Computed values

| Formula | Space group | Method | Remark | RPBE energy barrier for dissociative chemisorption of H2O(g) [eV] | DFT-RPBE H2O dissociation barrier relative to the adsorbed molecule [eV] | Transition-state energy E_TS for dissociative adsorption of H2O with the RPBE functional [eV] | Dissociative chemisorption energy of H2O with fragments on neighbouring sites at the RPBE level [eV] |
|---|---|---|---|---|---|---|---|
| monoclinic CuSn2Sb3(11-1) surface | Cc | RPBE | on the Sb side of (11−1), O next to Sn, H to Sb | 0.60 | 0.88 | 0.60 | 0.07 |